Crystal, Symmetry, Functional, Result
monoclinic C₁₄H₁₅BrN₂O₂, "C2, No. 5", r2SCAN+rVV10, m_h* (∥ b) 4.1 m0; m* of holes at 2° from the a-axis 10 m0
tetragonal SrMgB₁₂, "P4/mmm, No. 123", r²SCAN, m_h* (ab plane) 0.32 m0; m_h* along c 0.31 m0
C7H10AgN3O3, P-1, r2SCAN+rVV10, hole effective mass m_h* at 20° from the (100) normal 8.0 m0; hole mass m_h at 16° off the b-axis 10 m0; hole effective mass m_h* at 9° from the (001) normal 21 m0
trigonal BaFeTeO₆, "P312, No. 149", r2SCAN+U, m_h* (ab plane) 5.1 m0; m_h* along c 5.1 m0
YZr5O12, P1, r²SCAN, hole effective mass m_h* at 40° from the (100) normal 2.5 m0; hole mass m_h at 35° off the b-axis 4.0 m0; hole effective mass m_h* at 21° from the (001) normal 10 m0
triclinic C₉H₁₂ClN₃O₄, "P1̄, No. 2", r2SCAN+rVV10, m* of holes at 3° from the a-axis 3.2 m0; hole mass m_h at 4° off the b-axis 18 m0
rhombohedral CaSn(H₂PO₂)₆, "R3̄, No. 148", r2SCAN+rVV10, m_h* (ab plane) 4.6 m0; m_h* along c 4.4 m0
orthorhombic NaEuAsS₄, "Ama2, No. 40", r²SCAN, hole effective mass along the a axis 27 m0
rhombohedral TlPbSeCl, "R3m, No. 160", r2SCAN+rVV10, m_h* (ab plane) 0.47 m0; m_h* along c 0.30 m0
monoclinic K₂Pu₂HfSe₆, "C2/m, No. 12", r2SCAN+rVV10, hole effective mass along the a axis 28 m0
trigonal CrTeBr, "P3m1, No. 156", r2SCAN+rVV10, m_h* (ab plane) 0.51 m0; m_h* along c 8.2 m0
NaPuCl5, C2/c, r2SCAN+rVV10, hole effective mass m_h* at 2° from the (001) normal 1.0 m0; m* of holes at 2° from the a-axis 4.1 m0
CaY2S4, Pnma, r²SCAN, hole effective mass along the a axis 0.50 m0; m_h* along c 2.2 m0; m_h* (∥ b) 2.5 m0
orthorhombic Dy₂TiO₅, -, r²SCAN, m_h* (∥ b) 1.4 m0; m_h* along c 1.4 m0
monoclinic C₁₀H₁₆O₂, "P2₁, No. 4", r2SCAN+rVV10, m_h* (∥ b) 9.5 m0; hole effective mass at 4 degrees from the crystallographic c direction 12 m0
BeSnF4, P21/m, r2SCAN+rVV10, hole effective mass at 5 degrees from the crystallographic c direction 1.2 m0; m_h* (∥ b) 4.8 m0; hole effective mass m_h* at 5° from the (100) normal 19 m0
tetragonal Cs₃Mg₂Br₇, "I4/mmm, No. 139", r2SCAN+rVV10, m_h* (ab plane) 3.2 m0; m_h* along c 33 m0
monoclinic Ca₄PCl₅, "C2/m, No. 12", r2SCAN+rVV10, m_h* (∥ b) 0.37 m0; hole effective mass at 3 degrees from the crystallographic c direction 5.6 m0; hole effective mass m_h* at 3° from the (100) normal 29 m0
monoclinic K₂SbF₅, "P2₁/c, No. 14", r²SCAN, m_h* (∥ b) 4.3 m0; hole effective mass m_h* at 9° from the (100) normal 12 m0; hole effective mass at 9 degrees from the crystallographic c direction 31 m0
monoclinic Li₃NbO₄, "P2/c, No. 13", r²SCAN, hole effective mass m_h* at 3° from the (100) normal 1.4 m0; hole effective mass at 3 degrees from the crystallographic c direction 3.5 m0; m_h* (∥ b) 14 m0
tetragonal DyCrO₄, "I4₁22, No. 98", r2SCAN+U, m_h* (ab plane) 9.9 m0; m_h* along c 3.0 m0
monoclinic Ba₂RhRuO₆, "C2/m, No. 12", r²SCAN, hole effective mass m_h* at 7° from the (001) normal 1.1 m0; m_h* (∥ b) 2.0 m0; m* of holes at 7° from the a-axis 2.5 m0
monoclinic TbErW₂N₆, "C2/c, No. 15", r²SCAN, hole effective mass at 2 degrees from the crystallographic c direction 0.48 m0; hole effective mass m_h* at 2° from the (100) normal 1.6 m0; m_h* (∥ b) 2.4 m0
monoclinic Y₂SbH₃, "C2/m, No. 12", r²SCAN, hole effective mass along the a axis 0.20 m0; effective mass of holes along c* 0.30 m0; m_h* (∥ b) 0.58 m0
NaMgRhF6, P-31c, r²SCAN, m_h* (ab plane) 37 m0
orthorhombic Ba₃InAs₃, "Cmce, No. 64", r2SCAN+rVV10, m_h* along c 0.39 m0; m_h* (∥ b) 1.3 m0; hole effective mass along the a axis 4.4 m0
Li4NiMoO6, C2, r2SCAN+U, hole eff. mass (5° from [101]) 1.7 m0; m_h* (∥ b) 2.6 m0; hole eff. mass (5° from [101̄]) 6.3 m0
monoclinic C₈H₆ClNO, "P2₁/c, No. 14", r2SCAN+rVV10, m* of holes at 2° from the a-axis 1.6 m0; hole effective mass m_h* at 2° from the (001) normal 18 m0
Nd3NS3, Pnma, r²SCAN, m_h* along c 0.96 m0; m_h* (∥ b) 2.4 m0; hole effective mass along the a axis 2.6 m0
monoclinic C₆HOF₅, "P2₁/c, No. 14", r2SCAN+rVV10, m_h* (∥ b) 4.5 m0; hole effective mass m_h* at 9° from the (100) normal 23 m0
MgGeO₃ ilmenite, -, r²SCAN, m_h* (ab plane) 2.9 m0; m_h* along c 4.9 m0
triclinic C₂₄H₃₀N₄NiO₂, "P1̄, No. 2", r2SCAN+rVV10, m* of holes at 17° from the a-axis 12 m0; hole effective mass at 19° from the normal to the ac plane 39 m0